{"formula": "4H-silicon carbide", "case": "F_i–P_C pair", "xc": "HSE06", "total spin moment for q = 0 [μ_B]": 0}
{"formula": "Cu2O", "sg": "Pn-3m", "case": "Cl on O's site next to Mg on Cu's site", "xc": "HSE06", "remark": "Cl_O–Mg_Cu(0) can rearrange into a lower defect; Cl_O–Mg_Cu can rearrange into a lower defect", "total spin moment for q = 0 [μ_B]": 0}
{"formula": "ordered Hf0.5Zr0.5O2", "sg": "Pc", "case": "H_i–W_Hf pair, atomically ordered alloy", "xc": "HSE06", "total spin moment for q = +3 [μ_B]": 0, "total spin moment for q = +2 [μ_B]": 1, "total spin moment for q = +1 [μ_B]": 2, "total spin moment for q = 0 [μ_B]": 1, "total spin moment for q = -1 [μ_B]": 2, "total spin moment for q = -2 [μ_B]": 1}
{"formula": "wurtzite gallium nitride", "case": "Li_i–Li_Ga pair", "xc": "HSE06", "total spin moment for q = +1 [μ_B]": 2, "total spin moment for q = 0 [μ_B]": 1, "total spin moment for q = -1 [μ_B]": 0}
{"formula": "monoclinic hafnium oxide", "case": "W_Hf–C_O pair", "xc": "HSE06", "remark": "some electrons of C_O–W_Hf(-4) may be the host's own; C_O–W_Hf can rearrange into a lower defect", "total spin moment for q = -4 [μ_B]": 0}
{"formula": "zinc-blende GaP", "sg": "F-43m", "case": "S on P's site next to Te on P's site", "xc": "HSE06", "remark": "the host may rearrange around S_P–Te_P(0)", "total spin moment for q = 0 [μ_B]": 0}